Calculations on orthorhombic Al8Rh2Sr in Pbam with r²SCAN yield a volume of the unit cell (44 atoms) of 774.0 Å³.
Calculations on cubic Si3V in Pm-3n with PW91 yield a volume of the unit cell (8 atoms) of 109.4 Å³.
Calculations on tetragonal carbon in P43212 with non-SCC DFTB (tight binding) yield a volume of the unit cell (12 atoms) of 68.70 Å³.
With r2SCAN+rVV10+SOC, we obtain for La2Au6Tl in P-3m1 a volume of the unit cell (9 atoms) of 200.9 Å³ and a volume per atom of 22.33 Å³.